Simulation summary

Tl₃TaO₄ in P6₃/m, No. 176 by r2SCAN+rVV10 => cell volume V 372.5 Å³, number of atoms in the cell 16
zinc-blende InP in F4̄3m, No. 216 by revPBE => cell volume V 217.1 Å³, number of atoms in the cell 8, volume per atom 27.14 Å³
chalcopyrite BeSiN₂ in I4̄2d, No. 122 by MACE-MPA-0 (machine-learned potential) => cell volume V 135.4 Å³, number of formula units Z 4
Ti₂TeSe₆ in C2/m, No. 12 by SevenNet-0+D3(BJ) (machine-learned potential) => cell volume V (Z = 2) 416.3 Å³, volume per atom 23.13 Å³
BiThO3 in C2/m by DFT (r2SCAN) => cell volume V (Z = 4) 338.4 Å³
Nb₈Ga in Fmmm, No. 69 by DFT (r2SCAN) => cell volume V (Z = 4) 638.3 Å³, volume per atom 17.73 Å³
SrPtSe₂ in C2/m, No. 12 by DFT (r2SCAN) => cell volume V 4237 Å³, number of atoms in the cell 160, volume per atom 26.48 Å³
W₆C₅ in C2/m, No. 12 by WC => cell volume V 240.1 Å³, number of atoms in the cell 22